TiNaRbBr6 (P312, #149) by r²SCAN+rVV10 -> field gradient Vzz (Rb) -1.11 ×10²¹ V/m², field gradient's asymmetry (Rb) 0.00, quadrupole coupling size (Rb) 3.59 MHz, highest NQR line (Rb) 1.80 MHz, field gradient Vzz (Na) 0.25 ×10²¹ V/m², field gradient's asymmetry (Na) 0.00
CuCaBaGe2Si (Fmmm, #69) by DFT-r2SCAN -> field gradient Vzz (Ba) 2.98 ×10²¹ V/m², field gradient's asymmetry (Ba) 0.45, quadrupole coupling size (Ba) 17.0 MHz, highest NQR line (Ba) 8.78 MHz, field gradient Vzz (Ca) -0.38 ×10²¹ V/m², field gradient's asymmetry (Ca) 0.27
CaCl2·H2O (Pnma, #62) by r²SCAN+rVV10 -> field gradient Vzz (Ca) -2.00 ×10²¹ V/m², field gradient's asymmetry (Ca) 0.04, quadrupole coupling size (Ca) 1.98 MHz, highest NQR line (Ca) 0.424 MHz, field gradient Vzz (O) -13.1 ×10²¹ V/m², field gradient's asymmetry (O) 0.82
Ta3SrBa4O12 (Im-3m, #229) by DFT-r2SCAN -> field gradient Vzz (Ba) 3.46 ×10²¹ V/m², field gradient's asymmetry (Ba) 0.00, quadrupole coupling size (Ba) 19.7 MHz, highest NQR line (Ba) 9.87 MHz, field gradient Vzz (Sr) 0.00 ×10²¹ V/m², field gradient Vzz (Ta) -71.2 ×10²¹ V/m²
La3Cu2Zn2As4 (P-3m1) by DFT-r2SCAN -> field gradient Vzz (Cu) 2.29 ×10²¹ V/m², field gradient's asymmetry (Cu) 0.00, quadrupole coupling size (Cu) 12.2 MHz, highest NQR line (Cu) 6.09 MHz, field gradient Vzz (Zn) 0.75 ×10²¹ V/m², field gradient's asymmetry (Zn) 0.00
In2PdBaGe (I4mm, #107) by DFT-r2SCAN -> field gradient Vzz (Ba) 6.98 ×10²¹ V/m², field gradient's asymmetry (Ba) 0.00, quadrupole coupling size (Ba) 39.8 MHz, highest NQR line (Ba) 19.9 MHz, field gradient Vzz (Pd) -3.66 ×10²¹ V/m², field gradient's asymmetry (Pd) 0.00
CsTlBeF4 (P21/m) by DFT-r2SCAN -> field gradient Vzz (Cs) 4.22 ×10²¹ V/m², field gradient's asymmetry (Cs) 0.33, quadrupole coupling size (Cs) 0.350 MHz, highest NQR line (Cs) 0.074 MHz, field gradient Vzz (Tl) -6.18 ×10²¹ V/m², field gradient's asymmetry (Tl) 0.92
LiB15 (Imma, #74) by DFT-r2SCAN -> field gradient Vzz (Li) 0.09 ×10²¹ V/m², field gradient's asymmetry (Li) 0.25, quadrupole coupling size (Li) 0.084 MHz, highest NQR line (Li) 0.042 MHz